Simulation summary

Task: estimate the r²SCAN result for a film of Cu3Hf on ZrO2 (remark: a learned potential made the glass; this method failed a lab check: effective work function on HfO₂).
Answer: effective work function 3.864 eV

Task: estimate the r²SCAN result for a film of largely disordered La on HfO2 (remark: a learned potential made the glass; this method failed its lab check).
Answer: effective work function 3.403 eV

Q: What does r²SCAN give for crystalline ZrN on amorphous ZrO2 (remark: a learned potential made the glass; this method failed its lab check)?
A: The effective work function is 3.411 eV.

Task: estimate the r²SCAN result for a film of Pt3Os on HfSiO4 (remark: a learned potential made the glass; this method failed a lab check: effective work function on HfO₂).
Answer: effective work function 5.16 eV

Q: What does r²SCAN give for a film of crystalline Ti3AlN4 on ZrO2, with 2 interfacial O atoms per nm² (remark: a learned potential made the glass; this method failed its lab check)?
A: The effective work function is 3.972 eV.